DFT results

- trigonal InAl$_{2}$PAs$_{2}$ in P3m1: r2SCAN+D3(BJ) calculated band gap 1.28 eV
- Sc3ZrN4 in Pm-3m: r2SCAN calculated band gap 0.00 eV
- cubic PtAsP in P2$_{1}$3: HSE06 calculated band gap 1.12 eV
- triclinic Sr$_{2}$AgCuF$_{8}$ in P$\bar{1}$: r2SCAN calculated band gap 1.31 eV
- trigonal CsLa(SeO$_{4}$)$_{2}$ in P$\bar{3}$: HSE06 calculated band gap 6.22 eV
- Ti2SnO5 in Pmmn: HSE06 calculated band gap 2.96 eV
- orthorhombic CoPb in Immm: r2SCAN calculated band gap 0.00 eV
- cubic ScRuCuSn in F$\bar{4}$3m: PBEsol+DMFT calculated band gap 0.00 eV
- trigonal BaTiAs$_{2}$O$_{8}$ in P$\bar{3}$m1: HSE06 calculated band gap 4.18 eV
- K2NbBr6 in P21/c: HSE06 calculated band gap 1.38 eV
- tetragonal HoPO$_{4}$ in I4$_{1}$/amd: vdW-DF2 (remark: 4f levels left out) calculated band gap 5.58 eV
- defect chalcopyrite ZnGa$_{2}$Te$_{4}$ in I$\bar{4}$: HSE06 calculated band gap 1.80 eV [experiment: band gap = 1.35 eV (defect chalcopyrite, 298 K, structure assignment uncertain)]
- orthorhombic Sc$_{3}$TaO$_{7}$ in C222$_{1}$: HSE06 calculated band gap 5.09 eV
- K4ZnSb2 in R-3m, -1% biaxial strain in the (10-10) plane: r2SCAN+D4 calculated band gap 1.36 eV
- Ge2As2Te5 in P-3m1, +1.5% uniaxial strain along [0001], other dimensions held: B3LYP calculated band gap 1.09 eV
- rhombohedral BaUCl$_{6}$ in R$\bar{3}$: HSE06 calculated band gap 3.29 eV
- monoclinic MnNb$_{2}$Se$_{4}$ in C2/m: HSE06 calculated band gap 0.00 eV
- hexagonal Ba$_{3}$Ta$_{2}$O$_{3}$S$_{4}$ in P6$_{3}$: r2SCAN+rVV10 calculated band gap 0.00 eV
- tetragonal Ag$_{2}$InAlTe$_{4}$ in I$\bar{4}$: HSE06 calculated band gap 1.48 eV
- HfNb$_{6}$Mo$_{2}$, (001) thin film, about 9 Å thick (on the ordered crystal's own axes): HSEsol+SOC calculated band gap 0.00 eV
- TiPt2Ni in I4/mmm: rev-vdW-DF2 calculated band gap 0.00 eV
- hexagonal ScAgIn in P6$_{3}$/mmc: r2SCAN calculated band gap 0.00 eV
- trigonal ScSbTe$_{3}$ in P3m1: HSE06+D3 calculated band gap 0.71 eV
- monoclinic Rb$_{2}$SiBr$_{4}$ in P2$_{1}$/m: HSE06 calculated band gap 4.07 eV
- monoclinic Ba$_{2}$PdAs$_{2}$ in C2/m: HSE06 calculated band gap 0.00 eV
- triclinic CuC$_{12}$N$_{4}$H$_{8}$Br$_{2}$ in P$\bar{1}$: HSE06 calculated band gap 2.98 eV
- tetragonal Hg$_{2}$SnSiAs$_{4}$ in I$\bar{4}$, +2% biaxial strain in the (001) plane: r2SCAN+rVV10 calculated band gap 0.00 eV
- trigonal Sr$_{4}$Rh$_{2}$TiO$_{9}$ in P321: HSE06 calculated band gap 3.82 eV
- VCoNi2 in Amm2: r2SCAN calculated band gap 0.00 eV
- trigonal Cs$_{2}$PoO$_{3}$ in P$\bar{3}$: HSE06 calculated band gap 4.49 eV
- rhombohedral Ti$_{2}$Fe$_{3}$Sn$_{2}$ in R3m: HSE06 calculated band gap 0.00 eV
- orthorhombic Mg$_{2}$PaNpO$_{8}$ in Cmmm: r2SCAN calculated band gap 0.64 eV